## Sr6TeSe5 (C2/m)
r2SCAN with spin–orbit coupling results
split-off energy Δ_so: 0.52 eV
spin splitting ΔE_VB: 0.00 meV
VB spin-splitting coefficient α: 0.00 eV Å
spin splitting of the conduction band: 0.00 meV
conduction-band spin-splitting constant α: 0.00 eV Å